{"compound": "Hg6S5Se", "space_group": "P3m1", "method": "PBE+D3(BJ)", "unit cell volume (Z = 1) [Å³]": 318.4}
{"compound": "cubic platinum diarsenide", "space_group": "Pa-3", "method": "PET-OMAD-S (machine-learned potential)", "cell volume (12 atoms) [Å³]": 215.0, "volume per atom [Å³]": 17.92}
{"compound": "LiPt2Be", "space_group": "P4/mmm", "method": "r2SCAN", "unit cell volume [Å³]": 47.04, "number of formula units Z": 1}
{"compound": "monoclinic Al1 Ga1 In1 N3", "space_group": "Cm", "method": "PBE", "unit cell volume (24 atoms) [Å³]": 304.7}
{"compound": "rhombohedral Mo1 N2 Ti1", "space_group": "R-3m", "method": "PET-OMat-S (machine-learned potential)", "volume of the unit cell (hexagonal axes) [Å³]": 118.1, "number of atoms in the cell": 12}
{"compound": "TlTi5Te3", "space_group": "Cm", "method": "PBEsol", "unit cell volume [Å³]": 374.9, "number of atoms in the cell": 18}
{"compound": "orthorhombic As1 Ce1 Te2 Th1", "space_group": "Cmcm", "method": "r2SCAN", "unit cell volume [Å³]": 654.0, "number of formula units Z": 4}
{"compound": "tetragonal ordered Hg0.25Zn0.75Se", "space_group": "I-42m", "method": "PET-MAD-S 1.6 (machine-learned potential)", "unit cell volume [Å³]": 388.9, "number of atoms in the cell": 16, "volume per atom [Å³]": 24.30}
{"compound": "zinc blende cadmium(II) selenide", "space_group": "F-43m", "method": "PBEsol", "unit cell volume (8 atoms) [Å³]": 225.9}
{"compound": "B20 cobalt monosilicide", "space_group": "P213", "method": "PBEsol", "volume of the unit cell (8 atoms) [Å³]": 85.15, "volume per atom [Å³]": 10.64}
{"compound": "RbCuAsCl6", "space_group": "C2", "method": "r²SCAN+U+rVV10", "volume of the conventional unit cell (Z = 2) [Å³]": 511.2, "volume per atom [Å³]": 28.40}
{"compound": "tetragonal Ga2 Pt2 Y1", "space_group": "I4/mmm", "method": "r2SCAN", "conventional cell volume [Å³]": 179.9, "number of atoms in the cell": 10}
{"compound": "triclinic LiHC2O4·H2O", "space_group": "P1", "method": "r²SCAN+rVV10", "volume of the unit cell (Z = 1) [Å³]": 96.80, "volume per atom [Å³]": 8.800}
{"compound": "tetragonal Co2 Ir1 Pd2 Si5", "space_group": "P4mm", "method": "r2SCAN", "unit cell volume [Å³]": 123.8, "number of atoms in the cell": 10, "volume per atom [Å³]": 12.38}
{"compound": "cubic Mo1 Nb4 Ti1", "space_group": "F-43m", "method": "HSE06", "volume of the unit cell (Z = 4) [Å³]": 429.5}
{"compound": "LiTiPtTl", "space_group": "F-43m", "method": "PBEsol", "unit-cell volume [Å³]": 255.8, "number of formula units Z": 4}
{"compound": "La2PdAgGe2", "space_group": "P-6m2", "method": "r2SCAN", "cell volume [Å³]": 142.7, "number of formula units Z": 1, "volume per atom [Å³]": 23.78}
{"compound": "tetragonal Hf7 Mo1", "space_group": "P4/mmm", "method": "AM05", "unit cell volume (8 atoms) [Å³]": 166.0, "volume per atom [Å³]": 20.76}
{"compound": "half-Heusler MgNiSb", "space_group": "F-43m", "method": "PBE", "unit cell volume (12 atoms) [Å³]": 226.0}
{"compound": "monoclinic S4 Sn1 Ti1", "space_group": "Pc", "method": "PBEsol", "unit cell volume [Å³]": 228.0, "number of atoms in the cell": 12}
{"compound": "Er2Hf2O7", "space_group": "Fd-3m", "method": "r2SCAN", "cell volume [Å³]": 1120, "number of atoms in the cell": 88, "volume per atom [Å³]": 12.73}
{"compound": "ScNbO4", "space_group": "I41/a", "method": "BEEF-vdW", "unit cell volume (24 atoms) [Å³]": 272.8}
{"compound": "orthorhombic hafnium germanate", "space_group": "Cmmm", "method": "MACE-MPA-0 (machine-learned potential)", "cell volume V [Å³]": 134.3, "number of atoms in the cell": 12, "volume per atom [Å³]": 11.20}
{"compound": "orthorhombic Ge3 O8 Zr1", "space_group": "Pmmm", "method": "MACE-MPA-0 (machine-learned potential)", "cell volume V [Å³]": 128.3, "number of formula units Z": 1}
{"compound": "Mg3SnS4", "space_group": "P4/mmm", "method": "vdW-DF", "unit cell volume (8 atoms) [Å³]": 169.3}
{"compound": "tetragonal manganese monosulfide", "space_group": "I-4m2", "method": "PBEsol", "unit-cell volume [Å³]": 76.82, "number of formula units Z": 2, "volume per atom [Å³]": 19.21}
{"compound": "tetragonal La1 Mg1 Pb1", "space_group": "I4/mmm", "method": "r²SCAN+rVV10", "volume of the conventional unit cell (Z = 4) [Å³]": 353.0}
{"compound": "monoclinic Bi2 In3 Sr2", "space_group": "C2/m", "method": "PBEsol", "unit cell volume (14 atoms) [Å³]": 435.4}
{"compound": "monoclinic Cd1 I6 Sn2", "space_group": "C2/m", "method": "rVV10", "cell volume (18 atoms) [Å³]": 718.6}
{"compound": "hexagonal beryllium", "space_group": "P63/mmc", "method": "MS2", "volume of the conventional unit cell (2 atoms) [Å³]": 15.68}
{"compound": "orthorhombic Cd2 S2 Se1 Te1 Zn2", "space_group": "Ama2", "method": "r2SCAN", "volume of the conventional unit cell [Å³]": 812.5, "number of atoms in the cell": 32, "volume per atom [Å³]": 25.39}
{"compound": "orthorhombic Ga1 In2 S3", "space_group": "Immm", "method": "r2SCAN", "conventional cell volume [Å³]": 255.7, "number of formula units Z": 2}